## SrCo$_{12}$B$_{6}$ in R$\bar{3}$m, #166
DFT-r2SCAN results
magnitude of the B quadrupole coupling constant: 0.681 MHz
frequency of the uppermost B NQR line: 0.355 MHz

## Li$_{2}$EuSiO$_{4}$ in P3$_{1}$21, #152
DFT-r2SCAN results
magnitude of the Eu quadrupole coupling constant: 283 MHz
frequency of the uppermost Eu NQR line: 75.8 MHz
main component V$_{zz}$ of the EFG tensor at Si: 0.89 ×10²¹ V/m²
electric field gradient asymmetry η at the silicon nucleus: 0.65

## CrPd$_{9}$Cu$_{2}$ in P4/mmm, #123
DFT-r2SCAN results
magnitude of the Cu quadrupole coupling constant: 0.653 MHz
frequency of the uppermost Cu NQR line: 0.326 MHz

## Sc2Fe5ZnB2 in P4/mbm
DFT-r2SCAN results
magnitude of the Zn quadrupole coupling constant: 5.26 MHz
frequency of the uppermost Zn NQR line: 1.58 MHz
main component V$_{zz}$ of the EFG tensor at B: -0.46 ×10²¹ V/m²
electric field gradient asymmetry η at the boron nucleus: 0.47
magnitude of the B quadrupole coupling constant: 0.451 MHz
frequency of the uppermost B NQR line: 0.234 MHz

## LaScSn$_{6}$ in P4/mmm, #123
DFT-r2SCAN results
magnitude of the Sc quadrupole coupling constant: 3.49 MHz
frequency of the uppermost Sc NQR line: 0.748 MHz

## IrInGe in P4/nmm, #129
DFT-r2SCAN results
magnitude of the Ge quadrupole coupling constant: 10.4 MHz
frequency of the uppermost Ge NQR line: 1.74 MHz

## FrYS$_{4}$ in P4/nbm, #125
r2SCAN+rVV10 results
magnitude of the S quadrupole coupling constant: 43.2 MHz
frequency of the uppermost S NQR line: 21.6 MHz

## CaMgIn6 in P4/mmm
DFT-r2SCAN results
magnitude of the Mg quadrupole coupling constant: 1.99 MHz
frequency of the uppermost Mg NQR line: 0.596 MHz

## lead bismuth oxybromide in Cmcm, #63
DFT-r2SCAN results
magnitude of the Br quadrupole coupling constant: 20.3 MHz
frequency of the uppermost Br NQR line: 10.2 MHz

## CsKUS$_{3}$ in C2/c, #15
r2SCAN+rVV10 results
magnitude of the K quadrupole coupling constant: 2.39 MHz
frequency of the uppermost K NQR line: 1.25 MHz

## BaIn$_{4}$Ga in Cmcm, #63
DFT-r2SCAN results
magnitude of the Ga quadrupole coupling constant: 8.81 MHz
frequency of the uppermost Ga NQR line: 4.75 MHz

## RbLi3(NO3)4 in R32
DFT-r2SCAN results
magnitude of the Li quadrupole coupling constant: 0.042 MHz
frequency of the uppermost Li NQR line: 0.022 MHz

## Sc$_{4}$RhAgGa$_{2}$ in R$\bar{3}$m, #166
DFT-r2SCAN results
magnitude of the Ga quadrupole coupling constant: 4.87 MHz
frequency of the uppermost Ga NQR line: 2.43 MHz

## Cs2KMg2I7 in I4/mmm
r2SCAN+rVV10 results
magnitude of the K quadrupole coupling constant: 0.159 MHz
frequency of the uppermost K NQR line: 0.079 MHz
main component V$_{zz}$ of the EFG tensor at Mg: -0.32 ×10²¹ V/m²
electric field gradient asymmetry η at the magnesium nucleus: 0.00
magnitude of the Mg quadrupole coupling constant: 1.56 MHz
frequency of the uppermost Mg NQR line: 0.467 MHz

## MgHfZr$_{2}$C in P4/mmm, #123
DFT-r2SCAN results
magnitude of the Hf quadrupole coupling constant: 4573 MHz
frequency of the uppermost Hf NQR line: 980 MHz
main component V$_{zz}$ of the EFG tensor at Zr: -21.5 ×10²¹ V/m²
electric field gradient asymmetry η at the zirconium nucleus: 0.05
magnitude of the Zr quadrupole coupling constant: 91.5 MHz
frequency of the uppermost Zr NQR line: 27.4 MHz

## ZrPd$_{4}$Zn$_{2}$Ga in P4/mmm, #123
DFT-r2SCAN results
magnitude of the Pd quadrupole coupling constant: 104 MHz
frequency of the uppermost Pd NQR line: 31.0 MHz
main component V$_{zz}$ of the EFG tensor at Ga: 1.82 ×10²¹ V/m²
electric field gradient asymmetry η at the gallium nucleus: 0.00
magnitude of the Ga quadrupole coupling constant: 7.54 MHz
frequency of the uppermost Ga NQR line: 3.77 MHz

## TiNbMoZn in P4mm, #99
DFT-r2SCAN results
magnitude of the Nb quadrupole coupling constant: 34.1 MHz
frequency of the uppermost Nb NQR line: 5.68 MHz
main component V$_{zz}$ of the EFG tensor at Mo: 3.91 ×10²¹ V/m²
electric field gradient asymmetry η at the molybdenum nucleus: 0.00
magnitude of the Mo quadrupole coupling constant: 2.08 MHz
frequency of the uppermost Mo NQR line: 0.624 MHz

## Ba2MgAlTe5 in Cmc21
r2SCAN+rVV10 results
magnitude of the Al quadrupole coupling constant: 3.18 MHz
frequency of the uppermost Al NQR line: 0.933 MHz

## ordered Cs$_{0.5}$Rb$_{0.5}$Cl$_{3}$ in P2/m, #10
r2SCAN+rVV10 results
magnitude of the Rb quadrupole coupling constant: 8.86 MHz
frequency of the uppermost Rb NQR line: 4.43 MHz

## C$_{12}$H$_{16}$INO$_{2}$S in P2$_{1}$, #4
r2SCAN+rVV10 results
magnitude of the S quadrupole coupling constant: 5.87 MHz
frequency of the uppermost S NQR line: 2.93 MHz
main component V$_{zz}$ of the EFG tensor at I: 102 ×10²¹ V/m²
electric field gradient asymmetry η at the iodine nucleus: 0.06
magnitude of the I quadrupole coupling constant: 1698 MHz
frequency of the uppermost I NQR line: 509 MHz

## Cs$_{2}$CeBr$_{2}$Cl$_{4}$ in I4/mmm, #139
r2SCAN+rVV10 results
magnitude of the Cl quadrupole coupling constant: 3.77 MHz
frequency of the uppermost Cl NQR line: 1.89 MHz

## VNiGa$_{2}$ in P4/mmm, #123
DFT-r2SCAN results
magnitude of the Ni quadrupole coupling constant: 16.3 MHz
frequency of the uppermost Ni NQR line: 8.17 MHz
main component V$_{zz}$ of the EFG tensor at Ga: 5.65 ×10²¹ V/m²
electric field gradient asymmetry η at the gallium nucleus: 0.87
magnitude of the Ga quadrupole coupling constant: 23.4 MHz
frequency of the uppermost Ga NQR line: 13.1 MHz

## CoGaGe$_{2}$ in Cmcm, #63
DFT-r2SCAN results
magnitude of the Ga quadrupole coupling constant: 49.0 MHz
frequency of the uppermost Ga NQR line: 26.6 MHz
main component V$_{zz}$ of the EFG tensor at Ge: 4.50 ×10²¹ V/m²
electric field gradient asymmetry η at the germanium nucleus: 0.01
magnitude of the Ge quadrupole coupling constant: 21.3 MHz
frequency of the uppermost Ge NQR line: 3.55 MHz

## ordered BaIn$_{0.5}$Al$_{0.5}$ in Amm2, #38
DFT-r2SCAN results
magnitude of the Al quadrupole coupling constant: 6.34 MHz
frequency of the uppermost Al NQR line: 1.90 MHz